DFT results

Formula	Symmetry	Functional	Result
PdAgZn4	F-43m	DFT (r2SCAN)	perceptual lightness L* 81; redness (a*) -5; b* (CIELAB color) -2; CIELAB chroma C* 5
Hg2PdNpO6	C2/m	DFT (r2SCAN)	NN Np–O separation 1.92 Å; NN Pd–O separation 1.99 Å; NN Hg–O separation 2.14 Å
CaAgGe	Imm2	DFT (r2SCAN)	⟨q_Bader⟩(Ca) 1.38 e; ⟨q_Bader⟩(Ag) -0.61 e; ⟨q_Bader⟩(Ge) -0.77 e
SiTe2	Ibam	HSE06+D3	V/N 36.5 Å3/atom